DFT results

formula	space group	theory	result
CsKPtSe2	Imm2	r2SCAN+rVV10	conduction-band density-of-states effective mass 2.6 m_e; effective density of states for electrons at room temperature 1e+20 cm⁻³; energy offset of the second conduction band from the first 1.84 eV; hole mass 1.2 m_e; mh* (DOS) 1.4 m_e; effective density of states at the valence band edge at room temperature 4e+19 cm⁻³
Ca5V3O12F	P-1, no. 2	r²SCAN	conduction-band density-of-states effective mass 21 m_e; effective density of states for electrons at room temperature 2.5e+21 cm⁻³; energy offset of the second conduction band from the first 0.00 eV; hole mass 12 m_e; mh* (DOS) 9.0 m_e; effective density of states at the valence band edge at room temperature 6.8e+20 cm⁻³
K8H3Cl4F	R-3m, no. 166	r2SCAN+rVV10	conduction-band density-of-states effective mass 0.61 m_e; effective density of states for electrons at room temperature 1.2e+19 cm⁻³; energy offset of the second conduction band from the first 0.19 eV; hole mass 23 m_e; mh* (DOS) 18 m_e; effective density of states at the valence band edge at room temperature 2e+21 cm⁻³
BaCdSbH	P4/nmm, no. 129	r2SCAN+rVV10	conduction-band density-of-states effective mass 0.26 m_e; effective density of states for electrons at room temperature 3.3e+18 cm⁻³; energy offset of the second conduction band from the first 1.53 eV; hole mass 0.33 m_e; mh* (DOS) 0.40 m_e; effective density of states at the valence band edge at room temperature 6.3e+18 cm⁻³
CaMnIn2Cl6	R-3, no. 148	r2SCAN+U+rVV10	conduction-band density-of-states effective mass 1.2 m_e; effective density of states for electrons at room temperature 3.4e+19 cm⁻³; energy of the next same-spin conduction band above the lowest conduction band 0.19 eV; hole mass 2.1 m_e; mh* (DOS) 7.1 m_e; effective density of states at the valence band edge at room temperature 4.8e+20 cm⁻³
ordered Cs1.5K0.5TeO3	P-3m1, no. 164	r2SCAN+rVV10	conduction-band density-of-states effective mass 2.5 m_e; effective density of states for electrons at room temperature 1e+20 cm⁻³; energy offset of the second conduction band from the first 0.00 eV; hole mass 5.8 m_e; mh* (DOS) 14 m_e; effective density of states at the valence band edge at room temperature 1.3e+21 cm⁻³
Ba3ScAl2O8	C2/m, no. 12	r²SCAN	conduction-band density-of-states effective mass 2.4 m_e; effective density of states for electrons at room temperature 9.4e+19 cm⁻³; energy of the next same-spin conduction band above the lowest conduction band 4.20 eV; energy of the opposite-spin conduction band minimum above the CBM 3.56 eV; hole mass 2.7 m_e; mh* (DOS) 5.3 m_e
LiTl2AsF6	Fm-3m, no. 225	r²SCAN	conduction-band density-of-states effective mass 4.7 m_e; effective density of states for electrons at room temperature 2.6e+20 cm⁻³; energy offset of the second conduction band from the first 0.31 eV; hole mass 3.9 m_e; mh* (DOS) 12 m_e; effective density of states at the valence band edge at room temperature 1e+21 cm⁻³
CsBiMgSe3	P21/m, no. 11	r2SCAN+rVV10	conduction-band density-of-states effective mass 0.74 m_e; effective density of states for electrons at room temperature 1.6e+19 cm⁻³; energy offset of the second conduction band from the first 0.55 eV; hole mass 1.1 m_e; mh* (DOS) 2.7 m_e; effective density of states at the valence band edge at room temperature 1.1e+20 cm⁻³
CaHf(PO4)2	P-3m1	r²SCAN	conduction-band density-of-states effective mass 0.71 m_e; effective density of states for electrons at room temperature 1.5e+19 cm⁻³; energy offset of the second conduction band from the first 0.88 eV; hole mass 8.6 m_e; mh* (DOS) 8.3 m_e; effective density of states at the valence band edge at room temperature 6e+20 cm⁻³
Ba2In5As5	Pnma	r2SCAN+rVV10	conduction-band density-of-states effective mass 0.38 m_e; effective density of states for electrons at room temperature 5.9e+18 cm⁻³; energy offset of the second conduction band from the first 0.00 eV; hole mass 0.66 m_e; mh* (DOS) 1.7 m_e; effective density of states at the valence band edge at room temperature 5.4e+19 cm⁻³
CuCoGaO4	Imma, no. 74	r2SCAN+U	conduction-band density-of-states effective mass 3.0 m_e; effective density of states for electrons at room temperature 1.3e+20 cm⁻³; energy of the next same-spin conduction band above the lowest conduction band 0.00 eV; hole mass 1.8 m_e; mh* (DOS) 3.1 m_e; effective density of states at the valence band edge at room temperature 1.4e+20 cm⁻³
K2SnCl4F2	C2/m, no. 12	r2SCAN+rVV10	conduction-band density-of-states effective mass 0.75 m_e; effective density of states for electrons at room temperature 1.6e+19 cm⁻³; energy offset of the second conduction band from the first 2.99 eV; hole mass 1.7 m_e; mh* (DOS) 2.4 m_e; effective density of states at the valence band edge at room temperature 9.1e+19 cm⁻³
BaLaF6	P-1, no. 2	r²SCAN	conduction-band density-of-states effective mass 16 m_e; effective density of states for electrons at room temperature 1.6e+21 cm⁻³; energy of the next same-spin conduction band above the lowest conduction band 0.00 eV; hole mass 12 m_e; mh* (DOS) 9.0 m_e; effective density of states at the valence band edge at room temperature 6.8e+20 cm⁻³
CsYbI3	Pnma, no. 62	r2SCAN+rVV10	conduction-band density-of-states effective mass 1.1 m_e; effective density of states for electrons at room temperature 2.9e+19 cm⁻³; energy offset of the second conduction band from the first 0.00 eV; mh* (DOS) 45 m_e; effective density of states at the valence band edge at room temperature 7.5e+21 cm⁻³; energy offset between the first and second valence bands 0.00 eV
ZnNiP2O7	P21/c, no. 14	r2SCAN+U	conduction-band density-of-states effective mass 30 m_e; effective density of states for electrons at room temperature 4e+21 cm⁻³; energy of the next same-spin conduction band above the lowest conduction band 0.00 eV; hole mass 6.8 m_e; mh* (DOS) 5.7 m_e; effective density of states at the valence band edge at room temperature 3.5e+20 cm⁻³